| Formula | Symmetry | Method | Remark | Elastic Debye temperature [K] |
|---|---|---|---|---|
| As2GeNi5 | Immm, no. 71 | DFT-PBEsol | - | 384.0 |
| Cu5AuGa2 intermetallic | I4/mmm, no. 139 | PET-OMAD-S (machine-learned potential) | - | 256.9 |
| M-type LuTaO4 | C2/c | DFT-PBEsol | - | 413.9 |
| Cs2KOI | P4/mmm | MACE-MPA-0 (machine-learned potential) | - | 158.6 |
| Mo4V5CrCo2 | C2/m | DFT-PBEsol | - | 437.3 |
| indium gallium aluminum arsenide (In3Ga2AlAs6) | Pmm2, no. 25 | PET-OMat-S (machine-learned potential) | - | 273.8 |
| CaF2I2Rb2 | I4/mmm, no. 139 | DFT-PBEsol | - | 190.3 |
| cesium potassium cadmium fluoride (Cs2KCdF6) | C2/m, no. 12 | DFT-r2SCAN | doubtful | 225.2 |
| mercury hafnium iodide (HgHfI6) | R-3, no. 148 | DFT (LDA) | - | 145.4 |
| Lu6N3OS2 | C2/m, no. 12 | DFT-PBEsol | - | 407.4 |